Computed values

compound & space group & functional & total spin moment [μB per formula unit] \\
\hline
Fe$_{8}$Al$_{3}$ & R$\bar{3}$m & DFT (r2SCAN) & 19.46 \\
NbVO$_{4}$ & P$\bar{6}$m2 & PBE+D3(BJ) & 0.06 \\